| compound | symmetry | theory | result |
|---|---|---|---|
| Sr4Po3S | Pm-3m, no. 221 | r²SCAN | unit cell volume 299.1 Å³; number of atoms in the cell 8 |
| Sc2S2Te | Immm, no. 71 | GGA-PBEsol | unit cell volume 240.7 Å³; number of formula units Z 2 |
| δ-TaN | Fm-3m, no. 225 | rVV10 | volume of the unit cell (Z = 4) 88.48 Å³; volume per atom 11.06 Å³ |
| Ni5Pt6P | Immm, no. 71 | GGA-PBEsol | volume of the unit cell (24 atoms) 310.1 Å³ |
| Bi2Mg2Eu | P-3m1, no. 164 | GGA-PBEsol | unit cell volume (Z = 1) 150.3 Å³ |
| ZnLi2SiSeSTe2 | P1, no. 1 | HSE | unit cell volume (Z = 1) 195.3 Å³; volume per atom 24.42 Å³ |
| CoP2 | P21/c, no. 14 | BEEF-vdW | unit-cell volume 158.4 Å³; number of atoms in the cell 12 |
| Cu2Ge | Fm-3m, no. 225 | GGA-PBEsol | volume of the conventional unit cell (Z = 4) 174.8 Å³ |
| AlRuLa2O6 | P4/mmm, no. 123 | GGA-PBEsol | volume of the conventional unit cell 114.4 Å³; number of atoms in the cell 10 |
| MgHg4O5 | I-4 | r2SCAN+rVV10 | volume of the unit cell (20 atoms) 322.4 Å³ |
| NbHf2Te2 | I4/mmm, no. 139 | HSE06+D3(BJ) | unit cell volume 219.3 Å³; number of formula units Z 2 |
| Al2In2PSb3 | P-4m2, no. 115 | r²SCAN | volume of the unit cell 238.8 Å³; number of formula units Z 1 |
| Rb2VBr4 | I4/mmm | r2SCAN+U+rVV10 | unit cell volume 463.4 Å³; number of atoms in the cell 14; volume per atom 33.10 Å³ |
| Zn5S3Te2 | R3m, no. 160 | Stillinger-Weber (force field) | unit cell volume (hexagonal axes) 703.3 Å³; number of formula units Z 3 |
| LaIr2GeSi | I4mm | r²SCAN | unit cell volume 181.7 Å³; number of atoms in the cell 10; volume per atom 18.17 Å³ |
| CaPb2WO6 | C2/m | r2SCAN+rVV10 | unit cell volume (20 atoms) 279.3 Å³ |